Within DFT (r2SCAN), K2PtSe2 (space group Immm) is found to have a unit cell volume of 271.0 Å³ and a number of formula units Z of 2. trigonal In₂Al₆As₇Sb (space group P3m1, #156) was studied in DFT (PBEsol), where its unit cell volume equals 398.0 Å³ and its number of formula units Z equals 1. Within r²SCAN+rVV10, orthorhombic Zn₅S₃F₄ (space group C222₁, #20) is found to have a unit cell volume of 723.8 Å³ and a number of atoms in the cell of 48. NbMo7 (space group P4/mmm) was studied in DFT (r2SCAN), where its unit cell volume (Z = 1) equals 127.1 Å³ and its volume per atom equals 15.88 Å³. monoclinic Nb-Mo compound Nb₆Mo (space group C2/m, #12) was studied in PET-OMat-S (machine-learned potential), where its cell volume equals 250.4 Å³ and its number of atoms in the cell equals 14. Within SCAN, rock-salt PbSe (space group Fm-3m) is found to have a cell volume V (Z = 4) of 233.1 Å³. B2 TiPd (space group Pm-3m) was studied in EAM (force field), where its unit cell volume equals 33.53 Å³ and its number of formula units Z equals 1. Within OFR2, Hf3Zr3Rh4Cu2 (space group I4/mmm) is found to have a cell volume (24 atoms) of 407.2 Å³. SnGe3 (space group Pmn21) was studied in DFT (PBEsol), where its conventional cell volume equals 209.7 Å³ and its number of formula units Z equals 2. monoclinic KNaYScS₄ (space group P2/m, #10) was studied in r²SCAN+D3(BJ), where its unit cell volume (Z = 1) equals 182.8 Å³. K2PtTe2 (space group Immm) was studied in r²SCAN+rVV10, where its unit-cell volume (Z = 2) equals 317.7 Å³. Within DFT (PBEsol), TiCr2Ga (space group Fm-3m) is found to have a conventional cell volume of 214.6 Å³ and a number of formula units Z of 4. LiCd2InSe4 (space group Cm) was studied in DFT (r2SCAN), where its conventional cell volume (16 atoms) equals 442.1 Å³ and its volume per atom equals 27.63 Å³. rocksalt scandium mononitride was studied in DFT (PBE), where its conventional cell volume (Z = 4) equals 92.03 Å³ and its volume per atom equals 11.50 Å³. rhombohedral ScTlTe₂ (scandium thallium telluride) (space group R-3m, #166) was studied in BEEF-vdW, where its unit cell volume (hexagonal axes, 12 atoms) equals 398.3 Å³. monoclinic CsInBr₃ (cesium indium bromide) (space group P2₁/c, #14) was studied in r²SCAN+rVV10, where its conventional cell volume (Z = 4) equals 809.0 Å³ and its volume per atom equals 40.45 Å³.